monoclinic K$_{2}$Tl$_{3}$InI$_{6}$ in C2, monoclinic by r2SCAN (remark: doubtful) → hole effective mass (harmonic mean over directions) 0.773 mₑ
tetragonal Sr$_{2}$Cu$_{2}$CoO$_{2}$S$_{2}$ in I4/mmm, tetragonal, (1 0 0) facet, thickness t = 7.6 Å by HSE06 → total magnetic moment per atom 0.3 μ_B/atom
monoclinic Ca$_{2}$FePtO$_{6}$ in P2$_{1}$/c, monoclinic by r2SCAN+U → total magnetic moment per atom 0.0 μ_B/atom
monoclinic V$_{2}$O$_{3}$(SeO$_{4}$)$_{2}$ in C2/c, monoclinic, positive charge carriers (holes) by r2SCAN + spin-orbit coupling → Seebeck coefficient (1e+18 cm⁻³ doping, 600 K) 779 μV/K, Seebeck coefficient (1e+19 cm⁻³ doping, 600 K) 581 μV/K, Seebeck coefficient (1e+20 cm⁻³ doping, 600 K) 382 μV/K, Seebeck coefficient (1e+21 cm⁻³ doping, 600 K) 185 μV/K
Ca6MnO8 in Fm-3m by r2SCAN + spin-orbit coupling → magnetocrystalline anisotropy constant -0.0052 MJ/m³, E$_{MCA}$ -0.0068 meV per magnetic atom
trigonal LaYO$_{2}$(CN$_{2}$) in P3m1, trigonal by r2SCAN (remark: without LO-TO splitting) → highest optical phonon frequency at Γ 2110 cm^-1
orthorhombic Pd$_{2}$ZrSi in Cmcm, orthorhombic by r2SCAN → ⟨V$_{Bader}$⟩(Pd) 18.6 Å^3, ⟨V$_{Bader}$⟩(Zr) 13.8 Å^3, ⟨V$_{Bader}$⟩(Si) 13.2 Å^3
Sr2YTaO6 in P21/c, (010) surface by r2SCAN (remark: on (010), with the saddle 0.15 eV below the gas) → r2SCAN H$_{2}$(g) dissociative chemisorption barrier 0 eV